Computed values

## rhombohedral Na$_3$NbSe$_4$ (R3c)
DFT (PBE) results
cell volume (hexagonal axes): 1285 Å³
number of atoms in the cell: 48